First-principles data

Formula; Symmetry; Case; measured; Method; Remark; Result
intermetallic Rh2CuAl; P4/mmm; Al(Rh)^{×} center, relative to the pure elements, supercell of 32 atoms; -; PBEsol; -; energy of formation -0.38 eV
intermetallic Ca4Ag3Au; P4/mmm; -; -; r2SCAN; -; "ε2^inter(3 eV) 4.2; ε2^inter(5 eV) 3.2"
S1 Se2 Zr1; P2_1/m; T = 600 K; -; r²SCAN+rVV10; -; "frequency at which the normalised accumulated lattice thermal conductivity reaches 50% 44 1/cm; frequency at which the normalised accumulated lattice thermal conductivity reaches 90% 113 1/cm"
chromium uranium bromide (CrUBr6); C2/m; -; -; r²SCAN+U+rVV10; -; "out-of-plane distance between a layer's outermost nuclei 3.70 Å; layer strain upon isolation from the bulk 0.0 %; stacking period per layer in the parent crystal 5.72 Å; d_min (interlayer, atom to atom) 3.88 Å"
CaP2N4; Cc; -; -; r2SCAN; -; "frequency of the highest phonon mode 1248 1/cm; frequency of the highest longitudinal optical (LO) mode at the Γ point 1246 1/cm; average phonon frequency 558 1/cm; Debye temperature ΘD based on the mean phonon frequency ⟨ω⟩ 1071 K; largest gap in the phonon spectrum 0 1/cm; zero-point vibrational energy (ZPVE) 103.8 meV per atom"
A15 Ta3Au; Pm-3n; -; band gap = 0 eV (A15, a metal, no gap); r2SCAN; -; computed electronic band gap Eg with SOC included 0.00 eV
intermetallic YMgZn; P-62m; -; -; r2SCAN; -; DOS(EF) 0.71 per eV per atom
C2H8N2; P2_1/c; -; -; HSE06+D3; doubtful; hole effective mass (harmonic mean over directions) 1.480 m_e
copper mercury oxide (Cu2HgO4); I4_1/a; -; -; r2SCAN; -; "E_above_hull 0.0 meV per atom; cohesion energy 3.36 eV/atom; crystal density 8.38 g cm⁻³; formation energy per atom including spin-orbit coupling -0.558 eV/atom"
barium iron iridium arsenide (BaFeIrAs2); I-4m2; -; -; r2SCAN; -; Curie–Weiss temperature -761 K
1L-BiOCl/1L-WTeSe; -; -; -; HSE06 with r²SCAN's spin-orbit shift; -; "computed Eg(bottom layer) 1.49 eV; computed Eg(top layer) 3.51 eV"
Cu1 F1 O2 Sr2; R-3m; -; -; r2SCAN; -; "conduction-band density-of-states effective mass 0.89 m_e; effective density of states for electrons at T = 300 K 2.1e+19 cm^-3; ΔE to next CB 2.34 eV; mh 20 m_e; hole density-of-states effective mass 29 m_e; Nv at 300 K 3.9e+21 cm^-3"